Computed values

With LDA, we obtain for ScTiN2 in P4/mmm, #123 a unit cell volume of 39.51 Å³ and a number of atoms in the cell of 4.

With PET-MAD-S 1.6 (machine-learned potential), we obtain for PbC in R-3m, #166 a unit cell volume (hexagonal axes) of 258.6 Å³ and a number of formula units Z of 6.

With GAM, we obtain for LiRuIn2 in Fm-3m, #225 a unit cell volume of 283.5 Å³ and a number of formula units Z of 4.

With PBEsol, we obtain for Hf3CoGa3 in C2/m, #12 a unit cell volume of 471.6 Å³, a number of formula units Z of 4 and a volume per atom of 16.84 Å³.

Calculations on ZrTaFe in Imma with r²SCAN yield a unit cell volume (12 atoms) of 208.8 Å³.

With r2SCAN+D3(BJ), we obtain for LaYCu2O4 in P-3m1, #164 a unit cell volume (8 atoms) of 132.6 Å³.

Calculations on ScPtNS in P4/mmm with LDA yield a unit cell volume (4 atoms) of 54.47 Å³ and a volume per atom of 13.62 Å³.

Calculations on In2Ga2NAs3 in Cm, #8 with r²SCAN yield a unit cell volume of 350.5 Å³ and a number of atoms in the cell of 16.

With HSE06, we obtain for ScCdPt4 in F-43m a unit cell volume of 415.5 Å³ and a number of atoms in the cell of 24.

Calculations on B-ditantalum pentoxide in C2/c, #15 with r²SCAN yield a unit cell volume of 335.4 Å³ and a number of atoms in the cell of 28.

With LDA, we obtain for Pb2ZnS2Se in P3m1 a unit cell volume of 135.1 Å³, a number of formula units Z of 1 and a volume per atom of 22.51 Å³.

Calculations on In2MnFeO6 in P21/c with PBE+U yield a unit cell volume of 228.8 Å³, a number of atoms in the cell of 20 and a volume per atom of 11.44 Å³.

Calculations on BaHgPF in P4/nmm, #129 with r2SCAN+rVV10 yield a unit cell volume (8 atoms) of 176.2 Å³.

Calculations on Ga4SbAs3 in P-43m with PBEsol yield a unit cell volume of 193.0 Å³, a number of formula units Z of 1 and a volume per atom of 24.12 Å³.

With PET-OMAD-S+D3(BJ) (machine-learned potential), we obtain for SnC3 in P-4m2 a unit cell volume of 39.91 Å³ and a number of formula units Z of 1.

With r²SCAN, we obtain for GdB6 in Pm-3m a unit cell volume (7 atoms) of 68.95 Å³.

With rev-vdW-DF2, we obtain for SrMgI4 in R-3m, #166 a unit cell volume (hexagonal axes, 18 atoms) of 687.7 Å³ and a volume per atom of 38.20 Å³.

With EAM (force field), we obtain for CuAl2 (copper dialuminide) in I4/mmm, #139 a unit cell volume of 91.23 Å³ and a number of formula units Z of 2.

With r2SCAN+rVV10, we obtain for LiScSb4O8 in P-4b2, #117 a unit cell volume of 431.8 Å³ and a number of formula units Z of 2.

Calculations on KInBi2 in I4/mmm, #139 with LDA yield a unit cell volume of 494.9 Å³ and a number of atoms in the cell of 16.

With PBEsol, we obtain for InTlF6 in R-3 a unit cell volume (hexagonal axes) of 374.8 Å³ and a number of atoms in the cell of 24.

Calculations on Ba5Zn2(BO3)4F2 in C2/c, #15 with r²SCAN yield a unit cell volume (Z = 4) of 1449 Å³.

With MACE-MPA-0 (a learned potential that was trained on PBE), at its own relaxed structure and not DFT's, we obtain for rock-salt thorium monosulphide a unit cell volume (8 atoms) of 187.4 Å³ and a volume per atom of 23.43 Å³.

With r2SCAN+SOC, we obtain for Ta3Nb2CN4 in P3m1, #156 a unit cell volume of 109.2 Å³ and a number of formula units Z of 1.